Computed values

With r2SCAN, we obtain for CaScPt₂Ga₄ (Amm2) an elastic constant (C11) of 129 GPa, an elastic constant (C12) of 102 GPa, an elastic constant (C13) of 66.4 GPa, an elastic constant (C22) of 194 GPa, an elastic constant (C23) of 75.6 GPa and an elastic constant (C33) of 172 GPa.

With r²SCAN shifted to the HSE06 gap + spin-orbit coupling, we obtain for Fr₂NaAcF₆ (Fm3̄m) an onset of direct absorption at 10 per μm of 8.81 eV, a direct absorption at 589 nm of 0.00 per μm and an efficiency of an ideal solar cell 0.5 μm thick by direct absorption of 0.0 %.

Calculations on Rh₃CuB₂ (C2/m) with r2SCAN yield a states at the Fermi level of 0.44 per eV per atom.

Calculations on K₂Ni₃PdF₁₂ (R3̄m) with r²SCAN+U yield an effective density of valence states at 300 K of 1.3e+20 per cm³, a distance to the next valence band of its spin of 0.30 eV and a distance to the valence top of the other spin of 0.23 eV.

With r2SCAN, we obtain for ScFe₄Sn (F4̄3m) a nearest neighbours (Fe–Fe) of 2.49 Å, a nearest neighbours (Sc–Fe) of 2.94 Å and a nearest neighbours (Fe–Sn) of 2.95 Å.

With r²SCAN+rVV10, we obtain for C10H17Cl4N3V (P-1) an electrons per atom (filled shells, C 2p) of 2.8, a band centre from the valence band top (filled shells, C 2p) of -5.90 eV, an electrons per atom (filled shells, Cl 3p) of 5.3 and a band centre from the valence band top (filled shells, Cl 3p) of -3.51 eV.

Calculations on AuCu3-type YSn₃ with WC (remark: doubtful) yield a density of states within about 0.2 eV of the Fermi level of 0.488 states/eV per atom and a mean Fermi velocity of 7.159 10⁵ m/s.

With TM, we obtain for ZrCo₂Zn (Fm3̄m) a density of states within about 0.2 eV of the Fermi level of 0.278 states/eV per atom and a mean Fermi velocity of 3.299 10⁵ m/s.

Experiment gives LiF (Fm-3m) a band gap of 14.2 eV (single crystal, direct). With PBE, we obtain for lithium fluoride (Fm3̄m) a theoretical band gap of 8.83 eV.

With r²SCAN+rVV10, we obtain for Cs2CdBrCl3 (Immm) an energy above hull of 28 meV/atom, a cohesive energy of 3.09 eV/atom and a density of 3.87 g/cm³.

With r2SCAN, we obtain for BaRuO₄ (P2₁/c) an electron density of states mass of 13 m_e, an effective density of conduction states at 300 K of 1.2e+21 per cm³, a distance to the next conduction band of its spin of 0.00 eV, a hole mass of 23 m_e, a hole density of states mass of 15 m_e and an effective density of valence states at 300 K of 1.5e+21 per cm³.

With r²SCAN+D3(BJ)-ATM+SOC, we obtain for RbAg₂RhF₆ (R3̄) ((112̄0) in-plane biaxial strain of +0.8%) a theoretical smallest direct gap of 2.183 eV.